LiTaH4 (P4/mmm) was studied in DFT-r2SCAN, where its Ta-5d N(E_F) per eV per Ta atom equals 0.27 and its H-1s N(E_F) per eV per H atom equals 0.014.
Within DFT-r2SCAN, the (110) surface of InVO4 (Cmcm) (ending in O over V and 2 O, from the bulk band edges) is found to have a surface EA of 6.82 eV.